Simulation summary

La4Ga2O9 in P21/c, at 300 K
functional: r2SCAN meta-GGA
cubic forces at classical thermal displacements percent of harmonic: 16
four phonon percent of heat carrying phonons scattering: 14
tunnelling percent of conductivity: 30